Calculations on K3BiO (space group C2/m) with r2SCAN+rVV10 yield a bulk elastic modulus of 15 GPa.
With PET-OMat-S (machine-learned potential), we obtain for La3RhS2 (space group I4/mmm) an average volume per atom of 25.9 Å³ per atom.
With r2SCAN+rVV10, we obtain for Pm-3m LaZn (110)/Pnma ScAlO3 (001) a d_min (film–substrate) of 2.33 Å and an interfacial dipole of -0.19 eV.
Calculations on Sr5BiNi2O10 (space group I4/mmm) with r2SCAN+U yield a volume dependence of the magnetic moment, ∂ln m/∂ln V of 3.42 and an incompressibility K of 103 GPa.
With r2SCAN and r2SCAN+rVV10, we obtain for BiSbS3 (space group C2/m) a static relative permittivity of 42.0.
Calculations on Tm2GeAt2 (space group P-3m1) with r2SCAN+rVV10 (remark: 4f levels left out) yield a hull distance of 0.0 meV per atom, a ρ of 8.47 g/cm^3 and a formation enthalpy with spin-orbit coupling of -1.157 eV/atom.
Calculations on amorphous Al68Hf19Si13 oxide with r2SCAN+rVV10 (remark: a learned potential made the glass) yield a mass density of 4.392 g/cm^3, a Young's modulus of 131.504 GPa, a mean cation coordination number of 4.716, an average distance between bonded atoms of 1.856 Å and an energy of formation from the elements of -3.264 eV/atom.
Calculations on EuVF6 (space group R-3) with r2SCAN+U yield a ρλ figure of merit along the worst transport axis of 139 ×10⁻¹⁶ Ω m² and a spin polarization of the current of 100 %.